Simulation summary

compound & space group & functional & remark & result \\
\hline
scandium manganese sulfide (ScMnS2) & #123 & r2SCAN+rVV10 & - & unit cell volume 69.57 Å³; number of atoms in the cell 4 \\
In-Au-Sn compound InAuSn & #216 & PET-OMat-S (machine-learned potential) & - & unit cell volume (Z = 4) 306.6 Å³; volume per atom 25.55 Å³ \\
Ti2SO & #44 & DFT-PBEsol & - & cell volume (Z = 2) 97.07 Å³ \\
Ta-Re-Ni compound Ta2ReNi2 & #139 & DFT-PBE & - & conventional cell volume 145.3 Å³; number of atoms in the cell 10 \\
nickel monosilicide & #59 & DFT (LDA) & - & unit cell volume 43.85 Å³; number of formula units Z 2 \\
Ba2AsCl & #166 & r2SCAN+rVV10 & - & volume of the conventional unit cell (hexagonal axes, 12 atoms) 430.6 Å³; volume per atom 35.88 Å³ \\
Cu2In2SO3 & #8 & DFT-PBEsol & doubtful: the cells may differ in a second way, such as a distortion that only some of them made, so their differences needn't come from the stated change & volume of the conventional unit cell (Z = 2) 231.6 Å³ \\
hafnium zirconium titanium nitride (HfZrTiN3) & #107 & DFT-PBEsol & - & conventional cell volume 131.4 Å³; number of atoms in the cell 12 \\
zincblende zinc(II) selenide & - & DFT-PBE & - & cell volume V (8 atoms) 189.1 Å³; volume per atom 23.64 Å³ \\
rutile manganese difluoride & - & DFT-PBEsol & - & unit cell volume 78.30 Å³; number of formula units Z 2; volume per atom 13.05 Å³ \\
xenon & #229 & SevenNet-l3i5+D3(BJ) (machine-learned potential) & - & cell volume V (2 atoms) 129.0 Å³ \\
calcium tungsten arsenide (CaWAs3) & #12 & DFT-r2SCAN & - & unit cell volume 506.6 Å³; number of atoms in the cell 20 \\
lanthanum gallium silicide (LaGaSi) & #187 & DFT-r2SCAN & - & cell volume 67.47 Å³; number of atoms in the cell 3 \\
vanadium gallium germanide (V4GaGe) & #123 & DFT (LDA) & - & unit cell volume 78.58 Å³; number of atoms in the cell 6 \\
thallium mercury indium bromide (TlHg2InBr4) & #1 & r2SCAN+rVV10 & - & volume of the conventional unit cell 267.2 Å³; number of atoms in the cell 8 \\
zinc silicon nitride & #187 & PBE+D3(BJ) & - & unit-cell volume 46.12 Å³; number of formula units Z 1 \\